Simulation summary

## rhombohedral SrZn3O4 in R-3m
PBEsol results
unit cell volume (hexagonal axes): 270.1 Å³
number of formula units Z: 3
volume per atom: 11.25 Å³